compound  space group  theory  result
rhombohedral KNbO3  -  PET-OMAD-S (machine-learned potential)  conventional cell volume (hexagonal axes, 15 atoms) 193.0 Å³
Ru2Pt2GeSi3  Pm  GGA-PBE  volume of the conventional unit cell (8 atoms) 118.0 Å³
1T-PtTe2  -  GGA-PBEsol  unit cell volume 72.69 Å³; number of formula units Z 1
CaCrKO3  #64  PBE+U  volume of the conventional unit cell 738.7 Å³; number of formula units Z 8
CaSnP2Se6  R3  r²SCAN  unit cell volume (hexagonal axes, 30 atoms) 855.3 Å³
CaSc3  #187  PET-OMAD-S (machine-learned potential)  unit cell volume (4 atoms) 106.4 Å³; volume per atom 26.60 Å³
CN4Nb3Zr2  #71  MACE-MPA-0 (machine-learned potential)  unit-cell volume (Z = 2) 232.6 Å³
CGaSc2Zr  #123  r²SCAN  unit cell volume (5 atoms) 89.25 Å³